Calculated properties

SbSI (Pnma) / r²SCAN / magnetic moment 0.00 μB/formula unit
SnPt3K2S6 (R-3m, No. 166) / optB86b-vdW / magnetic moment 0.00 μB/formula unit
NiPdCo (C2/m, No. 12) / GGA-PBEsol / magnetic moment 2.83 μB/formula unit
CdNa2H4 (Ama2, No. 40) / r²SCAN / magnetic moment 0.00 μB/formula unit
CdBeGe2P4 (I-4, No. 82) / HSE / magnetic moment 0.00 μB/formula unit
UTl2LiCl6 (P2_1/c, No. 14) / r²SCAN+U / magnetic moment 3.0 μB/formula unit
FeGe (C2/m) / r²SCAN / magnetic moment 2.27 μB/formula unit
O3-NaCoO2 (R-3m) / r²SCAN+U / magnetic moment 0.00 μB/formula unit
FeCoPt (P63/mmc) / r²SCAN / magnetic moment 5.2 μB/formula unit
rhombohedral strontium uranate / r²SCAN / magnetic moment 0.00 μB/formula unit
FeGeSi (Fmmm) / LDA / magnetic moment 0.00 μB/formula unit
Ga5InSb29 (P3m1, No. 156) / GGA-PBEsol / magnetic moment 0.00 μB/formula unit
PtMo2VTe8 (P2/m, No. 10) / HSE (remark: doubtful; another spin order may be lower) / magnetic moment 1.94 μB/formula unit
OsBaF6 (R-3m, No. 166) / r²SCANh (remark: another spin order may be lower) / magnetic moment 2.0 μB/formula unit
Ti2MoIr3Ga3 (P63/mcm) / GGA-PBE / magnetic moment 0.00 μB/formula unit
CuLiRb2Te2 (P-4m2, No. 115) / r²SCAN+rVV10 / magnetic moment 0.00 μB/formula unit
Cu3K3As2S6 (R32, No. 155) / HSE / magnetic moment 0.00 μB/formula unit
Al4Cr5Se12 (P2/m) / r²SCAN+U+rVV10 (remark: the magnetic order is undecided) / magnetic moment 18.00 μB/formula unit
cuprite-type silver oxide / r²SCAN / magnetic moment 0.00 μB/formula unit
ScY3P4 (R3m, No. 160) / r²SCAN / magnetic moment 0.00 μB/formula unit
LuNi2B2C (lutetium nickel borocarbide) (I4/mmm, No. 139) / revPBE+D3 / magnetic moment 0.00 μB/formula unit
PuB2O6 (C2, No. 5) / r²SCAN+rVV10 / magnetic moment 2.00 μB/formula unit
Sr3Si2As4 (C2/c) / r²SCAN+rVV10 / magnetic moment 0.00 μB/formula unit
Na2PaPuS4 (P2/m) / r²SCAN / magnetic moment 7.00 μB/formula unit
Ag2CuAu2Ni4 (C2/m, No. 12) / GGA-PBEsol (remark: another spin order may be lower) / magnetic moment 0.97 μB/formula unit
Cu3POSe3 (Cm, No. 8) / r²SCAN / magnetic moment 0.00 μB/formula unit
VY3O6 (R-3, No. 148) / r²SCAN+U / magnetic moment 2.0 μB/formula unit
Re3Se4Br (P21/c) / r²SCAN+rVV10 / magnetic moment 0.00 μB/formula unit
Heusler InCu2Gd / LDA+U (remark: other calculations of this phase find no net moment) / magnetic moment 7.17 μB/formula unit
SrNi3Ge2 (P63/mmc) / GGA-PBE / magnetic moment 0.00 μB/formula unit
BaY2CuO5 (Y211) (Pnma, No. 62) / HSE (remark: in its own antiferromagnetic order) / magnetic moment 0.00 μB/formula unit
Cu2CaP2 (I4/mmm, No. 139) / r²SCAN / magnetic moment 0.00 μB/formula unit